ZnMnCr₂ (P4mm); DFT-r2SCAN; optical dielectric constant (real part, 633 nm): 12; imaginary part of the dielectric constant at a wavelength of 633 nm: 16
Zr₃HfCsAs₂Te₄ (Pm); r2SCAN, from the Fermi surface; average Drude plasma frequency: 2.91 eV
Sm3Cu2CmO8 (P4mm); DFT-r2SCAN; minimum copper–oxygen bond distance d_min: 1.95 Å; minimum samarium–oxygen bond distance d_min: 2.29 Å; d_NN(Cm–O): 2.31 Å
MnTiN (P4/nmm); DFT-r2SCAN; rigidity modulus: 123 GPa; Young's modulus (Y): 292 GPa